1. V5Ni6Sn6 (space group Cm): r2SCAN meta-GGA average volume per atom 17.2 Å^3/atom
2. La3Rh3Si2 (space group Pnma): r2SCAN meta-GGA enthalpy of formation -0.99 eV/atom